Computed values

PBEsol+DMFT predicts that Ba2RuZnO6 (space group No. 225) (+1% uniaxial strain along [111]) (remark: not the ground state) has a Sommerfeld constant of 48.03 mJ/(mol K²).